Task: estimate the r²SCAN+U result for MnV<sub>3</sub>O<sub>5</sub> (P-1).
Answer: magnetic moment 2.00 μB/formula unit

Task: estimate the r²SCAN+U result for CrRhSbO<sub>6</sub> (P4<sub>2</sub>nm).
Answer: magnetic moment 2.00 μB/formula unit